First-principles data

crystal	space group	method	result
orthorhombic AlNbB₄	Pmmm	PET-MAD-S 1.6 (machine-learned potential)	volume of the conventional unit cell 53.39 Å³; number of atoms in the cell 6
In2O(PO4)	P-1	r2SCAN+rVV10	unit cell volume 197.6 Å³; number of atoms in the cell 16
Y2PdAg	Fm-3m	PET-OMat-S (machine-learned potential)	conventional cell volume 365.3 Å³; number of atoms in the cell 16; volume per atom 22.83 Å³
hexagonal WO₂ (tungsten dioxide)	P6₃/mmc	r2SCAN+rVV10	unit-cell volume 67.62 Å³; number of formula units Z 2
Sc6SeO12	R-3	HSE06	cell volume V (hexagonal axes) 620.7 Å³; number of atoms in the cell 57; volume per atom 10.89 Å³
orthorhombic Rb₆Si₁₀O₂₃	Amm2	r²SCAN	cell volume 1228 Å³; number of atoms in the cell 78
monoclinic SnZnAg₂S₃	P2₁	r2SCAN+rVV10	unit cell volume 301.1 Å³; number of atoms in the cell 14; volume per atom 21.51 Å³
rhombohedral HgCdS₂	R3m	PET-OMat-S (machine-learned potential)	cell volume (hexagonal axes) 318.6 Å³; number of formula units Z 3
triclinic In₆CN₂	P1̄	PET-MAD-S 1.6 (machine-learned potential)	unit cell volume 155.3 Å³; number of formula units Z 1; volume per atom 17.25 Å³
tetragonal AlMo₄Ti₅	P4/mmm	r2SCAN+SOC	conventional cell volume (10 atoms) 158.8 Å³
tetragonal LaBa	P4/nmm	r²SCAN	unit-cell volume (Z = 2) 199.4 Å³; volume per atom 49.85 Å³
rhombohedral bismuth	R3̄m	SCAN	unit-cell volume (hexagonal axes, 6 atoms) 211.3 Å³; volume per atom 35.22 Å³